SnIrTa in F-43m, cubic by DFT (r2SCAN) → hole mass (harmonic mean over directions) 0.682 m_e, shear modulus (Hill average) 83.63 GPa, Young's modulus (Hill average) 220.0 GPa, elastic constant C11 298.7 GPa, elastic constant C12 148.8 GPa
CaYPdAu in Amm2 by DFT (r2SCAN) → field gradient Vzz (Ca) -0.74 ×10²¹ V/m², field gradient's asymmetry (Ca) 0.40, quadrupole coupling size (Ca) 0.728 MHz, highest NQR line (Ca) 0.154 MHz, field gradient Vzz (Y) -2.78 ×10²¹ V/m², field gradient's asymmetry (Y) 0.13
SrTiNb2N5 in P21/m by r2SCAN+rVV10 → net magnetic moment 0.00 μB per atom
Al2CaO4 in P21/c, monoclinic, Cl at the O position (ClO), 4e position (0.49, 0.66, 0.56), grown under conditions most conducive to this defect by r2SCAN with HSE06 band edges → formation energy with Fermi level at valence band top (charge +1) -1.46 eV, formation energy with Fermi level at valence band top (charge 0) 4.62 eV, formation energy with Fermi level at valence band top (charge -1) 9.32 eV
Ia-3 Y2O3(110) on Pm-3m K3OI(110) by r2SCAN+rVV10 → work of separation 0.99 J/m², shortest distance across 2.13 Å, interface dipole 2.93 eV
Al2CuY in R-3m, rhombohedral by DFT (r2SCAN) → states at the Fermi level per eV per atom of its element (Y 4d) 1.09, states at the Fermi level per eV per atom of its element (Cu 3d) 0.12, states at the Fermi level per eV per atom of its element (Al 3p) 0.32
interface between Sn (100) and Pt2Si (112) by r2SCAN+rVV10 → spacing 2.21 Å
Sr2PdZn4Ge3 in P-4m2 by DFT (r2SCAN) → states at the Fermi level per eV per atom of its element (Sr 4d) 0.40, states at the Fermi level per eV per atom of its element (Pd 4d) 0.17, states at the Fermi level per eV per atom of its element (Zn 3d) 0.013, states at the Fermi level per eV per atom of its element (Ge 4s) 0.017, states at the Fermi level per eV per atom of its element (Ge 4p) 0.38
Ba4PCl5 in Immm by r2SCAN+rVV10 shifted to the HSE06 gap → refractive index at long wavelengths 1.93, electronic permittivity 3.72, refractive index at 589 nm 2.07, birefringence at long wavelengths 0.045, birefringence at 589 nm 0.125, onset of direct absorption at 1 per μm 2.39 eV
CdCu2 Laves phase in P63/mmc, hexagonal by DFT (r2SCAN) → electrons per atom (filled shells, Cu 3d) 9.8, band centre from the Fermi level (filled shells, Cu 3d) -2.99 eV, electrons per atom (filled shells, Cd 4d) 10, band centre from the Fermi level (filled shells, Cd 4d) -9.29 eV
BaGeOF4 in Pbcm, orthorhombic, missing F atom (VF), at (0.32, 0.58, 0.52) on a 8e lattice site by hybrid DFT (HSE06) (remark: further charges may be stable) → transition level above valence band (+1/-1) 4.22 eV, transition level below conduction band (+1/-1) 2.06 eV
Ta2O3(SeO4)2 in R-3m by r2SCAN+rVV10 shifted to the HSE06 gap → refractive index at 589 nm (across c) 1.97, refractive index at 589 nm (along c) 1.94
PtNi4Co3 in P2/m, monoclinic by EAM (force field) → volume 11.3 Å³ per atom
C5H13ClN2O in P21, monoclinic by r2SCAN+rVV10 → electrons per atom (filled shells, C 2p) 2.8, band centre from the valence band top (filled shells, C 2p) -4.06 eV, electrons per atom (filled shells, H 1s) 0.6, band centre from the valence band top (filled shells, H 1s) -5.14 eV, electrons per atom (filled shells, O 2p) 4.7, band centre from the valence band top (filled shells, O 2p) -2.30 eV
Ir3RhLa2Ge4 in P-4m2, tetragonal by DFT (r2SCAN) → elastic constant (C11) 221 GPa, elastic constant (C12) 121 GPa, elastic constant (C13) 124 GPa, elastic constant (C33) 229 GPa, elastic constant (C44) 65.3 GPa, elastic constant (C66) 46.8 GPa
SrNaBr2Cl in Cmcm, orthorhombic by r2SCAN+rVV10 shifted to the HSE06 gap → refractive index at long wavelengths 1.76, electronic permittivity 3.10, refractive index at 589 nm 1.79, birefringence at long wavelengths 0.026, birefringence at 589 nm 0.028, Abbe number 38
Bi2BaO5 in Cmcm, orthorhombic by DFT (r2SCAN) → mean Bader basin volume (Ba) 26.3 Å³, mean Bader basin volume (Bi) 16.5 Å³, mean Bader basin volume (O) 16.4 Å³
Sn5Co2Sc4 in P2/m, monoclinic by DFT (r2SCAN) → shear modulus 46.7 GPa, Young's modulus 117 GPa, Poisson ratio 0.25, density 6.55 g/cm³, hydrostatic bulk modulus 76.8 GPa, universal anisotropy index 0.07
SnGeSi2O8 in P2/m by r2SCAN+rVV10 → mean electron effective mass 0.33 electron masses
YAgSe2 in P212121 by DFT (r2SCAN) → elastic constant (C44) 28.8 GPa, elastic constant (C55) 27.7 GPa, elastic constant (C66) 22.7 GPa
PbSnF6 in R-3 by DFT (r2SCAN) → energy above hull 16 meV/atom, cohesive energy 4.10 eV/atom, density 5.28 g/cm³, formation energy with spin-orbit coupling -2.626 eV/atom
CaCuO2 in Pmmn by HSE06+BSE → binding energy of the lowest direct exciton 2.728 eV
Dy3CuGeSe7 in P63, N on Se's site, site 6c at 0.09 0.57 0.75, in the growth that favours it most by r2SCAN with HSE06 band edges (remark: further charges may be stable) → formation energy with Fermi level in mid gap 2.25 eV
FeTa2B2 in Immm, orthorhombic by DFT (r2SCAN) → net magnetic moment 0.41 μB per atom